Na2TlYI6 in R3 | r²SCAN+rVV10 | formation energy -1.4 eV per atom
T-La2CuO4 in I4/mmm | DFT (r2SCAN) | Néel transition temperature 256 K | magnetic transition temperature from mean-field theory (MFT) 475 K | width of the magnon spectrum 520 meV | maximum spin wave speed c_max 170 km/s; vs measured: Néel temperature = 317 K (K2NiF4 type)
ScNiKS3 in P2_1/m, monoclinic | DFT (r2SCAN) | separation of the two highest valence bands in the VBM spin channel 0.00 eV
AuCu3-type Pd3La, (111) surface, top layer Pd3La, then Pd3La | DFT (r2SCAN) | isotropic surface stress f (tensile positive) 2.0 N/m
SmSb2O4Cl in P4/mmm, tetragonal | SOGGA | electronic DOS in a window of about ±0.2 eV centered on the Fermi energy 0.749 states/eV per atom | spin polarization near the Fermi level 99.86 % | maximum site-projected spin moment 4.979 μB
AuPdSr2As2 in P-6m2, hexagonal | PBEsol with spin–orbit coupling | λ 0.23 | relative contribution of the three lowest phonon branches to λ 16 % | superconducting transition temperature 0.00 K | anisotropic superconducting transition temperature 0.00 K | phonon-enhanced Sommerfeld coefficient 3.9 mJ/(K² mol of formula units) | total DOS at the Fermi level (both spins) 0.22 per eV per atom
CuFeLa2N in P4/mmm, tetragonal | DFT (r2SCAN) | K0 88 GPa
Bi4Ca12K3Se3Br9 in R32, rhombohedral, Na atom occupying a Ca lattice site | the study of a defect (r²SCAN, along one configuration coordinate) | Huang–Rhys parameter S of the defect center 30.2 | acceptor emission bandwidth at RT 0.38 eV
CuTl2F8 in C2/m, monoclinic | r²SCAN+U | nearest-neighbour Cu–F distance 1.85 angstrom | nearest-neighbour Tl–F distance 2.13 angstrom
HgSb2 in Cmcm, orthorhombic | r²SCAN+rVV10 | theoretical density 8.61 g/cm3
ordered In0.8Ga0.2P0.4Sb0.6 in R3m, rhombohedral | PET-OMAD-S (machine-learned potential) | lowest optical-branch frequency at the BZ center (negative for an imaginary mode) 27.24 cm^-1
IrZr3N in Cmcm, orthorhombic | DFT (r2SCAN) | abs. cross section per particle volume (small sphere in water, 400–700 nm) 17 μm²/μm³ | abs. cross section per particle volume (small sphere in water, 700–1350 nm) 4.7 μm²/μm³